Al$_4$As$_4$SeZn (R3m) / r2SCAN+rVV10 / cell volume per atom: 23 Å³/atom
I$_2$OTa (C2/m) / r2SCAN+rVV10 / shear modulus μ: 29.3 GPa / E-modulus: 71.8 GPa / Poisson ratio (ν): 0.23 / mass per unit volume: 6.97 g/cm3 / B: 26.0 GPa / universal elastic anisotropy (A$_U$): 8.1
ZnGeAs$_2$(110)/GaAs(110) interface / r2SCAN+rVV10 (remark: not checked against measurements) / valence band step from GaAs to ZnGeAs$_2$: 0.12 eV / conduction band step from GaAs to ZnGeAs$_2$: -0.21 eV
CdHgPt$_2$ (I4/mmm), (101)-oriented surface / DFT (r2SCAN) / work function φ: 4.3 eV
lanthanum oxytelluride (La$_2$O$_2$Te) (I4/mmm), magnesium atom occupying a lanthanum lattice site (Mg$_\text{La}$) / r2SCAN with HSE06 band edges / (0/−) acceptor level above the valence band: 0.02 eV / (0/−) acceptor level below the conduction band: 2.76 eV
AlGaN$_2$ (P3m1) / DFT (r2SCAN) / valence-band separation E$_{v1}$ − E$_{v2}$: 0.00 eV
HoMn$_6$Sn$_6$ (P6/mmm) / DFT (r2SCAN) / cell volume per atom: 19 Å³/atom
Ba$_2$Ga$_3$In (Cm) / DFT (r2SCAN) / minimum Ga–Ga interatomic distance: 2.73 Å / first-neighbor distance r(In–Ga): 2.92 Å / first-neighbor distance r(Ba–Ga): 3.34 Å / first-neighbor distance r(Ba–In): 3.37 Å